| formula | symmetry | case | theory | remark | result |
|---|---|---|---|---|---|
| monoclinic Al2Te3 (dialuminum tritelluride) | Cc | - | r2SCAN+rVV10 | - | ⟨q_Bader⟩(Al) 1.98 e; ⟨q_Bader⟩(Te) -1.32 e |
| orthorhombic CsHg2AlSe4 | I222 | - | hybrid DFT (HSE06) | - | calculated minimum vertical gap between the valence and conduction bands 2.31 eV; calculated E_g (with SOC) 2.25 eV; calculated lowest direct bandgap including spin-orbit interaction 2.25 eV |
| trigonal CsNaZrCl6 | P-31c | - | hybrid DFT (HSE06) | - | calculated VBM–CBM gap 5.20 eV |
| hexagonal Zn2Co3O8 | P63mc | - | r2SCAN+U | - | ΔH_f -1.18 eV atom⁻¹ |
| c-boron nitride | - | Al-on-B substitution (Al_B), in the growth that favours it most | r2SCAN with HSE06 band edges | - | ΔE_f(q = 0) with the Fermi energy at the VBM 3.00 eV |
| tetragonal Mg3In4Ga | I4/mmm | - | DFT (r2SCAN) | - | shear modulus 12.6 GPa; Young modulus 34.6 GPa; Poisson's ratio (μ) 0.38; ρ 5.54 g cm⁻³; bulk modulus (K) 46.9 GPa; A^U 0.38 |
| tetragonal TiCo8 | I4/mmm | -1.6% uniaxial strain along [001] | PET-OMat-S (machine-learned potential) | - | V/N 11.2 Å³ per atom |
| Hf2MnIr | P4/mmm | - | DFT (r2SCAN) | - | V/N 16.4 Å³ per atom |
| C22H24Cl2Cu2F2N4O12 | P-1 | - | r2SCAN+rVV10 | - | mean atoms-in-molecules (AIM) basin volume for F 16.1 Å^3 |
| Cr3PtN | P-4m2 | - | DFT (r2SCAN) | - | ΔH_f -0.52 eV atom⁻¹ |
| cubic ScRhNiCd | F-43m | - | DFT-LDA | - | density of states within about 0.2 eV of the Fermi energy 0.574 states/eV per atom; average Fermi velocity 3.494 10⁵ m/s |
| monoclinic ZrTaRu2Si2 | Pm | - | DFT (r2SCAN) | - | V/N 15.2 Å³ per atom |
| trigonal ordered CrSe0.5S1.5 | P3m1 | - | r2SCAN+rVV10 | - | energy separation to the next valence band of the same spin 0.00 eV |
| half-Heusler MgCuSn | - | - | DFT (r2SCAN) | - | λ at the reflectance dip 590 nm; dip reflectivity R_dip 8 % |
| rhombohedral Ti2HfVN4 | R3m | +3% biaxial strain in the (0001) plane, other dimensions held | MACE-MPA-0 (machine-learned potential) | - | E_strain 29.09 meV per atom; average in-plane normal stress (+ tensile, − compressive) 14.82 GPa |
| Er2OBr3 | C2/m | - | r2SCAN+rVV10 | 4f levels left out | calculated minimum vertical gap between the valence and conduction bands 1.34 eV |
| tetragonal LaCuGa2Al | I-4m2 | - | DFT (r2SCAN) | - | perceptual lightness L* 79; colour parameter a* -2; color parameter b* 2; metric chroma C*_ab 3 |
| tetragonal MnFe2AuN | P4/mmm | - | DFT (r2SCAN) | - | EFG tensor eigenvalue V_zz for N 0.71 ×10²¹ V/m²; (V_xx − V_yy)/V_zz at the N site 0.00; magnitude of e²qQ/h at the N site 0.352 MHz; highest ν_NQR(N) 0.264 MHz |
| orthorhombic CaCu2AlSi | Imm2 | - | DFT (r2SCAN) | - | elastic constant C11 162 GPa; elastic constant C12 34.9 GPa; elastic constant C13 64.0 GPa; elastic constant C22 140 GPa; elastic constant C23 75.2 GPa; elastic constant C33 143 GPa |
| trigonal Sc2CBr2 | P-3m1 | - | r2SCAN+rVV10 | - | energy above the convex hull 0.0 meV per atom; energy of cohesion 5.35 eV atom⁻¹; ρ 4.37 g cm⁻³ |
| monoclinic Pb2O3 (dilead trioxide) | P21/c | at 600 K | DFT (r2SCAN) | - | 100 × F_cubic/F_harmonic at classical thermal displacements 25; percentage of the inverse lifetime of heat-carrying phonons due to four-phonon collisions 16; Wigner coherence term as a percentage of total κ_L 41 |
| rhombohedral In6PoO12 | R-3 | - | DFT (r2SCAN) | - | ΔH_f -1.61 eV atom⁻¹ |
| rhombohedral Al2CO (aluminium monoxycarbide) | R-3m | - | r2SCAN+SOC | The undoped crystal's own electrons and holes change the coefficient by 10 μV/K or more up to 10¹⁸ per cm³ at 900 K, and the second set's often at heavier doping and lower temperature too. Those values hang on the gap, and on giving electrons and holes the same relaxation time. r2SCAN usually makes a gap too narrow. HSE06 gives these bands a gap of 1.76 eV | Seebeck coefficient along a at zero doping and T = 900 K -101 uV/K; S_c (undoped, 900 K) -760 uV/K |
| rhombohedral Ba2NiNbO6 | R-3m | neutral O vacancy (V_O) | r2SCAN+U | - | net magnetic moment of the vacancy supercell relative to the pristine supercell 2 μB |
| cubic LiSbF4 (lithium tetrafluoroantimonate(III)) | P213 | - | DFT (r2SCAN) | - | powder d_eff 0.53 pm/V; max. d_SHG (all polarizations parallel) 0.73 pm/V; refractive index (RI) 1.597; Miller's ratio 0.144 pm/V |
| K2Pt(NO2)4Br2 | P21/c | - | DFT (r2SCAN) | - | elastic constant C11 34.3 GPa; elastic constant C12 7.0 GPa; elastic constant C13 12.5 GPa; elastic constant C22 33.2 GPa; elastic constant C23 13.5 GPa; elastic constant C33 37.4 GPa |
| tetragonal Pd4Pt4Te | I4/mmm | - | DFT (r2SCAN) | - | C_abs/V of a small sphere in water (400–700 nm) 14 μm²/μm³; C_abs/V of a small sphere in water (700–1350 nm) 2.6 μm²/μm³ |
| rhombohedral Ti2PS2 | R-3m | freestanding sheet, 2 layers | rVV10 | - | cleavage energy 0.49 J m-2 |
| monoclinic Rb2Pu2HfS6 | C2/m | - | r2SCAN+rVV10 shifted to the HSE06 gap | - | index of refraction at 589 nm almost perpendicular to the ab-plane 2.09; n(589 nm) at 23° from the a axis 2.43; real part of the refractive index at 589 nm with the electric field 23° off the b axis 2.50 |
| monoclinic Zr5N5O2 | C2/m | neutral O vacancy (V_O), 36-atom cell, from the pure elements | SevenNet-0 (machine-learned potential) | - | defect formation enthalpy ΔH_f 5.51 eV |
| orthorhombic SrCuZn2Sn | Imm2 | - | PET-MAD-S 1.6 (machine-learned potential) | - | VRH shear modulus G 27.49 GPa; Young's modulus (Voigt–Reuss–Hill average) 70.78 GPa; polycrystalline Poisson's ratio ν (Hill average) 0.287; polycrystalline longitudinal elastic wave velocity v_l 3.814 km s⁻¹; isotropic aggregate V_S 2.083 km s⁻¹; Debye characteristic temperature from elastic data 250.7 K |
| tetragonal AgMgVO4 | I-4 | - | hybrid DFT (HSE06) | - | calculated minimum vertical gap between the valence and conduction bands 4.18 eV; calculated E_g (with SOC) 4.07 eV |